Calculated properties

compound & space group & method & mean interband ε2 from 800 to 2500 nm \\
\hline
La2Ru2Si2B & C2/m, monoclinic & DFT-r2SCAN & 21 \\
Cu3Ag & P21/m, monoclinic & DFT-r2SCAN & 2.9 \\
La2Ir4AuAs3 & P-4m2, tetragonal & DFT-r2SCAN & 27 \\
SrCd2Ga2 & I4/mmm, tetragonal & DFT-r2SCAN & 14 \\
TiMoGaC & P63mc & DFT-r2SCAN & 29 \\
MgAu5Ge & P4/mmm, tetragonal & DFT-r2SCAN & 31 \\
CaLa2ScTe4 & P2/m, monoclinic & r²SCAN+rVV10 & 4.9 \\
Sc8CP3Te3 & R-3m, rhombohedral & DFT-r2SCAN & 7.0 \\
ScPd7As2 & I4/mmm, tetragonal & DFT-r2SCAN & 25 \\
VGa & P4/mmm & DFT-r2SCAN & 12 \\
BaPtSn3 & I4mm, tetragonal & DFT-r2SCAN & 28 \\
AuZnIn4 & P4/mmm, tetragonal & DFT-r2SCAN & 46 \\
YScTe2 & R-3m & r²SCAN+rVV10 & 5.7 \\
TiRh8Sn2 & Immm, orthorhombic & DFT-r2SCAN & 68 \\
ScVP & P4/nmm, tetragonal & DFT-r2SCAN & 31 \\
Ta5Fe4Ru & P4/mmm, tetragonal & DFT-r2SCAN & 33 \\
Y2Pd6Sn & P-3m1, trigonal & DFT-r2SCAN & 31 \\
Sr3In4Al2 & C2/m, monoclinic & DFT-r2SCAN & 25 \\
VNiZn2 & P4mm, tetragonal & DFT-r2SCAN & 46 \\
Ta5MoMn4 & P4/mmm & DFT-r2SCAN & 23 \\
W2Rh4Pt3 & C2/m & DFT-r2SCAN & 73 \\
Y5GaSe4 & I4/m & DFT-r2SCAN & 10 \\
La4BiSb2Te & P2/m & r²SCAN+rVV10 & 1.8 \\
Sr2Ir12Si7 & P-3, trigonal & DFT-r2SCAN & 34 \\